Simulation summary

When WMoO$_{6}$ in P2$_{1}$/m, no. 11 is calculated with DFT (PBE), the unit cell volume is 231.3 Å³ and the number of formula units Z is 2.
We ran r2SCAN meta-GGA on TiPdSb4 in I422 and found that its unit cell volume is 263.8 Å³ and its number of atoms in the cell is 12.
When SrMnF$_{6}$ in P312, no. 149 is calculated with WC, the unit cell volume is 121.5 Å³, the number of formula units Z is 1 and the volume per atom is 15.19 Å³.
We ran DFT (PBEsol) on NaTlS$_{2}$ in R3m, no. 160 and found that its unit cell volume (hexagonal axes) is 267.0 Å³ and its number of formula units Z is 3.
When CaMg5Ni2O8 in I4/mmm is calculated with r2SCAN meta-GGA, the volume of the unit cell is 311.7 Å³, the number of formula units Z is 2 and the volume per atom is 9.740 Å³.
When IrCo2 in C2/m is calculated with DFT (PBEsol), the unit cell volume (Z = 4) is 140.6 Å³.
When MoNi2 in P6/mmm is calculated with HISS, the cell volume V (3 atoms) is 34.98 Å³.
When zinc germanate in Imma, no. 74 is calculated with r2SCAN+U, the unit-cell volume is 292.0 Å³ and the number of formula units Z is 4.
When HfZrN$_{2}$ in P4/mmm, no. 123 is calculated with PET-OMat-S (machine-learned potential), the unit cell volume is 47.55 Å³, the number of formula units Z is 1 and the volume per atom is 11.89 Å³.
When GaAlN$_{2}$ in P3m1, no. 156 is calculated with SevenNet-l3i5+D3(BJ) (machine-learned potential), the unit cell volume is 43.74 Å³ and the number of formula units Z is 1.
We ran r2SCAN+rVV10 on BiB2Se4 in P4/nnc and found that its cell volume V (Z = 4) is 622.7 Å³ and its volume per atom is 22.24 Å³.
When Ir$_{3}$CuAl$_{4}$ in P4/mmm, no. 123 is calculated with r2SCAN meta-GGA, the unit cell volume (Z = 1) is 106.3 Å³.
When Sr$_{6}$Zn$_{3}$Ga$_{2}$Ge$_{2}$Se$_{16}$ in I2$_{1}$3, no. 199 is calculated with r2SCAN+rVV10, the unit cell volume (116 atoms) is 3067 Å³.
We ran PET-OMAD-S (machine-learned potential) on VHf$_{7}$Si$_{8}$ in Pmmm, no. 47 and found that its volume of the conventional unit cell is 266.6 Å³, its number of formula units Z is 1 and its volume per atom is 16.66 Å³.
When CdZn4SSe4 in Imm2 is calculated with Stillinger-Weber (force field), the unit cell volume is 463.1 Å³ and the number of formula units Z is 2.
When C15 MgCu$_{2}$ is calculated with revPBE+D3, the volume of the unit cell (24 atoms) is 320.9 Å³.
We ran PET-OMAD-S (machine-learned potential) on La$_{2}$In$_{3}$AgS$_{8}$ in Imm2, no. 44 and found that its unit-cell volume is 701.1 Å³ and its number of atoms in the cell is 28.
When TaTi$_{3}$C$_{2}$N$_{2}$ in P4/mmm, no. 123 is calculated with SevenNet-0 (machine-learned potential), the volume of the conventional unit cell is 81.81 Å³ and the number of formula units Z is 1.
When sodium arsenide in Fm$\bar{3}$m, no. 225 is calculated with r2SCAN meta-GGA, the cell volume (16 atoms) is 354.2 Å³.
We ran r2SCAN meta-GGA on tungsten dioxide in Pbcn, no. 60 and found that its volume of the conventional unit cell is 130.7 Å³ and its number of atoms in the cell is 12.
When double perovskite Sr$_{2}$VMoO$_{6}$ is calculated with r2SCAN meta-GGA, the unit cell volume is 481.2 Å³, the number of formula units Z is 4 and the volume per atom is 12.03 Å³.
When CsCaSb in P4/nmm, no. 129 is calculated with r2SCAN+rVV10, the unit-cell volume (6 atoms) is 255.5 Å³ and the volume per atom is 42.58 Å³.
We ran MACE-MPA-0 (machine-learned potential) on PbSn in I$\bar{4}$m2, no. 119 and found that its volume of the conventional unit cell is 123.1 Å³ and its number of formula units Z is 2.
We ran PET-OMat-S (machine-learned potential) on Cu3AsSe4 in P-43m and found that its volume of the conventional unit cell is 176.9 Å³ and its number of formula units Z is 1.
When BaReF$_{6}$ in R$\bar{3}$m, no. 166 is calculated with r2SCAN meta-GGA, the unit cell volume (hexagonal axes) is 357.8 Å³ and the number of formula units Z is 3.
When zinc silicon nitride in P3m1, no. 156 is calculated with revPBE+D3(BJ), the unit cell volume is 41.42 Å³, the number of atoms in the cell is 4 and the volume per atom is 10.35 Å³.
When B2 nickel monoaluminide in Pm$\bar{3}$m, no. 221 is calculated with DFT (PBE), the unit cell volume is 24.29 Å³, the number of formula units Z is 1 and the volume per atom is 12.15 Å³.
We ran PET-OMat-S (machine-learned potential) on B3 beryllium sulphide and found that its cell volume (8 atoms) is 116.0 Å³.
We ran DFT (PBE) on CsNdMgTe$_{3}$ in Cmcm, no. 63 and found that its cell volume V is 979.4 Å³, its number of formula units Z is 4 and its volume per atom is 40.81 Å³.
When Fe$_{3}$CoNi$_{6}$ in P2$_{1}$/m, no. 11 is calculated with r2SCAN meta-GGA, the volume of the unit cell is 218.6 Å³ and the number of atoms in the cell is 20.
We ran DFT (PBEsol) on Cu2Ag in I4/mmm and found that its cell volume (6 atoms) is 79.03 Å³.
We ran r2SCAN meta-GGA on GaIn$_{2}$BN$_{4}$ in Pm, no. 6 and found that its volume of the conventional unit cell is 96.30 Å³ and its number of formula units Z is 1.